Computed values

formula  space group  functional  conventional cell volume [Å³]  number of formula units Z
triclinic SiGe3As4O2  No. 1  PBE+D3  212.1  1